DFT results

We ran DFT-PBEsol on Sc4As3P in Pm-3m and found that its unit cell volume is 155.2 Å³ and its number of formula units Z is 1.

When Gd4O5Se in P-3m1 is calculated with DFT-PBE, the cell volume (Z = 1) is 162.6 Å³.

When 312 MAX phase Ti3GeC2 is calculated with r²SCAN0, the cell volume V (Z = 2) is 144.2 Å³ and the volume per atom is 12.02 Å³.

When MgZr3Pd12 in P4/mmm is calculated with DFT-r2SCAN, the unit cell volume (Z = 1) is 253.1 Å³.

When WInCl6 in F-43m is calculated with vdW-DF3-opt1, the unit cell volume (32 atoms) is 869.3 Å³.

When Ni3In2Bi2 in C2/m is calculated with DFT-PBE, the volume of the conventional unit cell (Z = 2) is 278.8 Å³.

When LuAu2 in I4/mmm is calculated with MACE-MPA-0 (machine-learned potential), the cell volume V (6 atoms) is 121.1 Å³.

When La18Ir3Co2Ni in P-1 is calculated with DFT-r2SCAN, the unit cell volume (24 atoms) is 826.0 Å³.